First-principles data

Crystal & Symmetry & System & Functional & Remark & Result \\
\hline
TiSn & P63/mmc & on the lattice of TiGe & r2SCAN meta-GGA & - & near-Fermi-level density of states (DOS, window half-width ≈ 0.2 eV) 0.503 states/eV per atom; Fermi velocity averaged over the Fermi surface 3.576 10⁵ m/s \\
TlPm4Te3 & Cmmm, No. 65 & - & r²SCAN+rVV10 & 97% if the elements aren't told apart & percentage area of the main crystallographic form in the equilibrium habit 67 % \\
wurtzite-structured ZnO(10−10)–Pt(001) interface & - & - & r²SCAN+rVV10 & this method failed a lab check: a work of adhesion's change between two substrates & interface separation energy 2.04 J/m2; effective work of adhesion min(W_sep, 2γ_metal) 2.04 J/m2; equilibrium wetting angle θeq 101 degrees \\
Mg4MnSe5 & C2/m, No. 12 & - & r2SCAN meta-GGA & - & 3d orbital population per Mn atom (occupied states) 5.3; occupied Mn 3d band center relative to the valence band maximum -2.89 eV; 4p orbital population per Se atom (occupied states) 5.4; occupied Se 4p band center relative to the valence band maximum -2.64 eV \\